Compound; Space group; Method; Remark; Result
V2C; P-3m1; DFT (PBE); -; unit-cell volume (Z = 1) 32.92 Å³
alpha-quartz-type BeF2; -; DFT (PBEsol); -; "unit-cell volume 101.3 Å³; number of atoms in the cell 9; volume per atom 11.26 Å³"
cubic CdTe; -; r2SCAN+rVV10; -; "unit-cell volume (Z = 4) 277.2 Å³; volume per atom 34.65 Å³"
BaLaFeTiO6; I-4; r2SCAN meta-GGA; not the ground state; "unit-cell volume 249.3 Å³; number of formula units Z 2"
W2Mo2Se7Te; P3m1; GFN1-xTB (tight binding); -; "unit-cell volume 230.1 Å³; number of formula units Z 1"
TiAu2; I4/mmm; MACE-MPA-0 (machine-learned potential); -; "unit-cell volume 103.3 Å³; number of atoms in the cell 6; volume per atom 17.22 Å³"
SrNa2SiS3Se; Cm; DFT (PBEsol); -; unit-cell volume (16 atoms) 358.0 Å³
CsSrBr3; Pnma; r2SCAN meta-GGA; -; "unit-cell volume (Z = 4) 821.2 Å³; volume per atom 41.06 Å³"
Zn2InTaN4; Pmn2_1; r2SCAN meta-GGA; -; "unit-cell volume (Z = 2) 211.8 Å³; volume per atom 13.24 Å³"
Ge6SiC; P3m1; PET-OMAD-S (machine-learned potential); -; "unit-cell volume 156.2 Å³; number of atoms in the cell 8; volume per atom 19.53 Å³"
Ca2OI2; Cmmm; DFT (PBE); -; "unit-cell volume 284.6 Å³; number of formula units Z 2"
MoWFe6Si4; I4/mmm; rev-vdW-DF2; -; "unit-cell volume 268.8 Å³; number of atoms in the cell 24; volume per atom 11.20 Å³"
VCu7; Fm-3m; r2SCAN+rVV10; -; "unit-cell volume (32 atoms) 379.6 Å³; volume per atom 11.86 Å³"
La4As3O4; Amm2; r2SCAN meta-GGA; -; "unit-cell volume 471.5 Å³; number of atoms in the cell 22"
marcasite-type RuAs2; Pnnm; revTPSS; -; unit-cell volume (6 atoms) 99.42 Å³
Hf2Ta2C3; C2/m; DFT (PBEsol); -; unit-cell volume (14 atoms) 182.5 Å³
Ta2V3Nb; R-3m; DFT (PBEsol); -; "unit-cell volume (hexagonal axes, Z = 3) 278.4 Å³; volume per atom 15.47 Å³"
Ag2S; Cmcm; DFT (PBE); -; "unit-cell volume 251.8 Å³; number of formula units Z 4"
LaNi2Si; R-3m; PW91; -; "unit-cell volume (hexagonal axes) 211.7 Å³; number of formula units Z 3"
NbW3Te8; Pm; rev-vdW-DF2; -; "unit-cell volume (Z = 1) 308.4 Å³; volume per atom 25.70 Å³"
Tl2Ag2SiSe4; Ibam; r2SCAN meta-GGA; -; "unit-cell volume (Z = 4) 955.8 Å³; volume per atom 26.55 Å³"
Ba2HfZrTe6; P-3m1; DFT (PBE); -; "unit-cell volume 350.4 Å³; number of formula units Z 1"
NiIr3Ge2Si2; Fmm2; SevenNet-0 (machine-learned potential); -; unit-cell volume (Z = 4) 457.3 Å³
hexagonal NiSe; P6_3/mmc; PET-OMat-S (machine-learned potential); -; "unit-cell volume 61.57 Å³; number of formula units Z 2"
K3SbO4; P2/c; r2SCAN+rVV10; -; "unit-cell volume 254.4 Å³; number of formula units Z 2"
Fe2Ga2Sb2O9; Pbam; r2SCAN+U; -; "unit-cell volume 396.3 Å³; number of atoms in the cell 30; volume per atom 13.21 Å³"
Lu2BiO2; I4/mmm; SOGGA; -; "unit-cell volume 185.0 Å³; number of formula units Z 2"
Pb2SnSiP4; I-4; r2SCAN+rVV10; -; "unit-cell volume 390.8 Å³; number of atoms in the cell 16"
Mg6AlSn; Amm2; r2SCAN meta-GGA; -; "unit-cell volume 346.4 Å³; number of atoms in the cell 16"
TiSnPtTe6; Cm; r2SCAN meta-GGA; -; "unit-cell volume 555.8 Å³; number of atoms in the cell 18"
LaNbS4; P2/c; r2SCAN+SOC; -; "unit-cell volume 284.1 Å³; number of atoms in the cell 12; volume per atom 23.68 Å³"
SrPd2Si2; P4/nmm; r2SCAN+D3(BJ)-ATM; -; unit-cell volume (Z = 2) 183.0 Å³